DFT results

We ran DFT-HSE06 on a lutetium-for-hafnium substitution next to a sulfur-for-oxygen substitution in m-HfO2 (remark: a level of Lu_Hf–S_O may be missing; shallow levels aren't counted) and found that its most negative thermodynamically stable charge state is -1 e.
When a hafnium-for-silicon substitution next to an oxygen-site vacancy in α-quartz SiO2 is calculated with DFT-HSE06 (remark: shallow levels aren't counted), the most negative thermodynamically stable charge state is -1 e.
We ran DFT-HSE06 on an aluminum substitutional next to a silicon interstitial in diamond cubic Si (No. 227) (remark: Al_Si–Si_i(+1) has rearranged away from the named sites; shallow levels aren't counted) and found that its most negative thermodynamically stable charge state is 1 e.